Computed values

amorphous Se0.48Te0.47Ge0.05 was studied in r2SCAN+rVV10 (remark: a learned potential made the glass; this method failed its lab check; its conductivities tend to be low), where its vibrational thermal conductivity at 100 K in the Allen–Feldman model equals 0.125 W/m·K, its vibrational thermal conductivity at 150 K in the Allen–Feldman model equals 0.129 W/m·K, its vibrational thermal conductivity at 200 K in the Allen–Feldman model equals 0.131 W/m·K, its vibrational thermal conductivity at 250 K in the Allen–Feldman model equals 0.131 W/m·K, its vibrational thermal conductivity at 400 K in the Allen–Feldman model equals 0.132 W/m·K and its vibrational thermal conductivity at 500 K in the Allen–Feldman model equals 0.132 W/m·K.
amorphous Sb18Ge17Te65 was studied in r2SCAN+rVV10 (remark: a learned potential made the glass; this method failed its lab check; its conductivities tend to be low), where its vibrational thermal conductivity at 100 K in the Allen–Feldman model equals 0.146 W/m·K, its vibrational thermal conductivity at 150 K in the Allen–Feldman model equals 0.152 W/m·K, its vibrational thermal conductivity at 200 K in the Allen–Feldman model equals 0.154 W/m·K, its vibrational thermal conductivity at 250 K in the Allen–Feldman model equals 0.155 W/m·K, its vibrational thermal conductivity at 400 K in the Allen–Feldman model equals 0.156 W/m·K and its vibrational thermal conductivity at 500 K in the Allen–Feldman model equals 0.156 W/m·K.